DFT results

- OsS$_2$Br$_{12}$ (space group C2/m): r2SCAN (remark: another spin order may be lower) total magnetic moment 2.00 μB/formula unit
- SrY$_2$Se$_4$ (space group Pnma): r2SCAN+rVV10 total magnetic moment 0.00 μB/formula unit
- KBaAlO$_3$ (space group Cc): r2SCAN total magnetic moment 0.00 μB/formula unit
- orthorhombic perovskite lanthanum indate: r2SCAN total magnetic moment 0.00 μB/formula unit
- zinc-blende ZnPo: r2SCAN+rVV10 total magnetic moment 0.00 μB/formula unit
- W$_2$MnGa$_{12}$ (space group Cm): PBE total magnetic moment 0.00 μB/formula unit
- CoCu$_8$ (space group I4/mmm): r2SCAN (remark: other calculations of this phase find no net moment) total magnetic moment 1.77 μB/formula unit
- RhCo$_3$ (space group P$\bar{6}$m2): revPBE total magnetic moment 5.72 μB/formula unit